Calculated properties

Al$_8$P$_2$As$_3$Sb$_3$ [#156]; r²SCAN; cell volume (16 atoms): 393.8 Å³
rock-salt CrN [Fm-3m]; GGA-PBEsol (remark: not the ground state; doubtful); cell volume (Z = 4): 66.50 Å³
TaSb2 [I4/mmm]; optB88-vdW (remark: doubtful: it relaxed to a cell whose proportions differ from the given one's by over 8%); cell volume (6 atoms): 142.4 Å³; volume per atom: 23.73 Å³
W$_2$Cu [#225]; PET-OMat-S (machine-learned potential); cell volume: 197.3 Å³; number of formula units Z: 4; volume per atom: 16.44 Å³
MoSi2-type OsAl$_2$; DFT-LDA; cell volume: 80.88 Å³; number of formula units Z: 2
InAlAs2 [P4/mmm]; r2SCAN+rVV10; cell volume: 82.59 Å³; number of formula units Z: 1
Ta$_2$Ti$_2$CN [#164]; HSE; cell volume: 77.85 Å³; number of formula units Z: 1
K$_3$CuMg$_2$F$_9$ [#12]; r²SCAN; cell volume (Z = 2): 383.7 Å³; volume per atom: 12.79 Å³
SrAg$_2$P$_2$ [#139]; r²SCAN; cell volume (10 atoms): 201.4 Å³
YScCu$_2$ [#123]; r²SCAN; cell volume: 75.12 Å³; number of formula units Z: 1
Pd$_4$TeSe$_3$I$_8$ [#8]; rev-vdW-DF2; cell volume (Z = 2): 925.8 Å³; volume per atom: 28.93 Å³
BaMnSi [#63]; r2SCAN+rVV10; cell volume (12 atoms): 360.0 Å³
BaCdThO$_4$ [#36]; r²SCAN; cell volume (Z = 4): 472.1 Å³
Sr$_2$MnPdSi [#63]; r²SCAN; cell volume (20 atoms): 501.0 Å³
Ni$_3$CuAl$_4$ [#123]; GGA-PBEsol; cell volume: 95.92 Å³; number of formula units Z: 1; volume per atom: 11.99 Å³
BeZn2Se2Te [P3m1]; GGA-PBEsol; cell volume: 133.7 Å³; number of formula units Z: 1; volume per atom: 22.28 Å³
BaMnZnF$_6$ [#149]; LDA+U; cell volume (9 atoms): 137.2 Å³
Ti$_3$In [#221]; r²SCAN; cell volume (4 atoms): 74.76 Å³; volume per atom: 18.69 Å³
AgCd$_2$TlSe$_4$ [#121]; sX-LDA; cell volume (Z = 2): 449.3 Å³
In$_3$BiTe$_4$ [#139]; r²SCAN; cell volume (16 atoms): 507.0 Å³
Ti$_{10}$PdPt [#12]; GGA-PBEsol; cell volume: 382.5 Å³; number of formula units Z: 2; volume per atom: 15.94 Å³
Cd4TeS3 [P-43m]; r²SCAN; cell volume: 221.1 Å³; number of formula units Z: 1
La$_3$NbO$_4$Br$_6$ [#176]; r2SCAN+rVV10; cell volume (Z = 2): 632.8 Å³
PbMnO$_3$ [#194]; GGA-PBE; cell volume (Z = 2): 131.5 Å³